Within rev-vdW-DF2, monoclinic Mo$_2$Te$_3$S [Cm] is found to have a volume of the unit cell of 567.7 Å³ and a number of atoms in the cell of 24.
N [C2/c] was studied in r2SCAN+D3(BJ), where its volume of the unit cell (8 atoms) equals 159.4 Å³.